At the r2SCAN level, SrCa2Pt (No. 63) shows a density ρ of 4.57 g/cc, a decomposition energy ΔE_d (compound minus competing phases) of 32 meV atom⁻¹, an E_coh of 3.52 eV/atom and a N(E_F) of 0.43 per eV per atom. At the the Bethe-Salpeter equation (on r²SCAN's bands) level, Cs2Ti3O7 (No. 113) (gap: G0W0) shows an E_b^BSE (lowest singlet exciton) of 1.865 eV and an E(first non-dark singlet) − E(S_1) of 0.000 meV. At the r²SCAN+rVV10 level, TaPdTe5 (Cmcm) shows a largest principal value of ω_p of 4.51 eV and a plasma frequency anisotropy ω_p,max/ω_p,mid of 1.2. At the r²SCAN+rVV10 level, BaSrPdAg (No. 216) shows a magnetic moment per atom of 0.00 μB/atom. According to PBEsol, SrPtSb-type BaPtAs has a magnetic moment per atom of 0.00 μB/atom. According to r2SCAN, Ac2RuZn (No. 38) has a magnetic moment per atom of 0.00 μB/atom. According to PBEsol, Ba3NbN3 (No. 176) has a magnetic moment per atom of 0.00 μB/atom. At the PW91 level, CrMnB8 (No. 12) (remark: doubtful: it includes the strain energy of another functional's geometry) shows an enthalpy of formation of -0.28 eV/atom. According to r2SCAN, LiLuGeO4 (No. 82) has a density ρ of 6.81 g/cc, a decomposition energy ΔE_d (compound minus competing phases) of 145 meV atom⁻¹ and an E_coh of 5.59 eV/atom. At the r2SCAN level, ordered Hg0.5Zn0.5Se0.5Te0.5 (No. 156) shows a volume of 29.0 Å³ per atom. At the r²SCAN, quasi-harmonic to first order level, Cu2Al2Si3P7 (C2) shows a mean linear thermal expansion coefficient at room temperature from r2SCAN of 4.8 ppm/°C, an average linear thermal expansion coefficient from 300 to 1000 K calculated with r2SCAN of 5.9 ppm/°C, an average Grüneisen parameter at room temperature (r2SCAN) of 0.75 and an α_V B_T (300 K, r²SCAN) of 1.39 MPa/K. At the r2SCAN level, PbGa2SiS6 (No. 1) shows an ε_inf of 6.04. At the PBEsol level, WRuGe2 (Fm-3m) shows a lowest ω_opt(Γ) (< 0 if imaginary) of 62.99 cm^-1. At the r2SCAN level, delafossite CoPdO2 (No. 166) shows a r2SCAN square-wire resistivity ρ (w = 8 nm, T = 300 K) of 8.5 μΩ cm. At the PBE level, NaLaHgI6 (P3) shows a magnetic moment per atom of 0.00 μB/atom. At the r²SCAN+rVV10 level, Li2ThTe3 (No. 148) shows a density ρ of 5.93 g/cc, a decomposition energy ΔE_d (compound minus competing phases) of 26 meV atom⁻¹ and an E_coh of 4.13 eV/atom.